{"compound": "CsCl-type MgHg", "method": "r2SCAN meta-GGA", "conventional cell volume [Å³]": 41.08, "number of formula units Z": 1}
{"compound": "SiP", "space_group": "P63mc", "method": "r²SCAN+D3(BJ)", "volume of the conventional unit cell (Z = 2) [Å³]": 70.67}
{"compound": "SnGeSi14", "space_group": "Cm, No. 8", "method": "DFT (PBEsol)", "cell volume V [Å³]": 670.2, "number of formula units Z": 2}
{"compound": "MgSnO3", "space_group": "R32", "method": "rigid-ion Morse (force field)", "conventional cell volume (hexagonal axes, 30 atoms) [Å³]": 340.7}
{"compound": "Na7LiSe4", "space_group": "P-43m, No. 215", "method": "r²SCAN+D3(BJ)", "cell volume [Å³]": 292.4, "number of formula units Z": 1, "volume per atom [Å³]": 24.37}
{"compound": "PrLaAl2Si2", "space_group": "Imm2, No. 44", "method": "DFT (PBE)", "conventional cell volume (Z = 2) [Å³]": 269.0, "volume per atom [Å³]": 22.41}
{"compound": "TiTaAl2", "space_group": "P4/mmm, No. 123", "method": "DFT (PBE)", "volume of the conventional unit cell [Å³]": 66.13, "number of atoms in the cell": 4}
{"compound": "W2Ru3Ir3", "space_group": "P-6m2, No. 187", "method": "HSE06 hybrid DFT", "conventional cell volume [Å³]": 112.0, "number of formula units Z": 1}
{"compound": "GeSi3", "space_group": "Cmcm", "method": "DFT (PBEsol)", "unit cell volume (16 atoms) [Å³]": 329.8}
{"compound": "Ag2PSe4", "space_group": "I-42m, No. 121", "method": "SevenNet-l3i5 (machine-learned potential)", "remark": "doubtful: it relaxed to a cell whose proportions differ from the given one's by over 8%", "unit cell volume [Å³]": 404.7, "number of formula units Z": 2, "volume per atom [Å³]": 28.91}
{"compound": "Cd4Hg3S6Se", "space_group": "R3m", "method": "Stillinger-Weber (force field)", "cell volume V (hexagonal axes) [Å³]": 1065, "number of atoms in the cell": 42}
{"compound": "ScPt5P", "space_group": "P4/mmm, No. 123", "method": "r2SCAN meta-GGA", "conventional cell volume [Å³]": 108.7, "number of formula units Z": 1, "volume per atom [Å³]": 15.53}
{"compound": "Li2AuIn", "space_group": "F-43m, No. 216", "method": "revTPSS", "unit-cell volume (Z = 4) [Å³]": 265.2, "volume per atom [Å³]": 16.58}
{"compound": "Hf5MoSi4", "space_group": "P4/m, No. 83", "method": "r2SCAN meta-GGA", "cell volume V (Z = 1) [Å³]": 172.4}
{"compound": "Co3Ni3Sb2", "space_group": "P4mm, No. 99", "method": "DFT-LDA", "conventional cell volume [Å³]": 95.66, "number of atoms in the cell": 8}
{"compound": "MgScIn6", "space_group": "P4/mmm, No. 123", "method": "DFT (PBEsol)", "conventional cell volume [Å³]": 183.3, "number of formula units Z": 1}
{"compound": "TiTaAgCu2", "space_group": "I4mm, No. 107", "method": "LAK", "volume of the unit cell [Å³]": 159.0, "number of formula units Z": 2}
{"compound": "Ta4RuCo", "space_group": "I422", "method": "optB88-vdW", "volume of the unit cell [Å³]": 197.0, "number of atoms in the cell": 12}
{"compound": "CoZn3", "space_group": "P63/mmc", "method": "r2SCAN meta-GGA", "volume of the unit cell [Å³]": 102.4, "number of atoms in the cell": 8, "volume per atom [Å³]": 12.80}
{"compound": "LaSnO", "space_group": "P4/nmm, No. 129", "method": "DFT (PBEsol)", "unit-cell volume [Å³]": 136.0, "number of formula units Z": 2}
{"compound": "LuAgO2", "space_group": "P63/mmc, No. 194", "method": "r2SCAN meta-GGA", "volume of the unit cell [Å³]": 124.8, "number of atoms in the cell": 8}
{"compound": "FePd3", "space_group": "R-3m", "method": "r2SCAN meta-GGA", "unit-cell volume (hexagonal axes, Z = 3) [Å³]": 172.7}
{"compound": "C6H6Cl3N3O2", "space_group": "P21/c, No. 14", "method": "r²SCAN+rVV10", "unit cell volume [Å³]": 948.8, "number of atoms in the cell": 80, "volume per atom [Å³]": 11.86}
{"compound": "In2Al2BAs5", "space_group": "Cm, No. 8", "method": "r2SCAN meta-GGA", "conventional cell volume [Å³]": 455.9, "number of formula units Z": 2}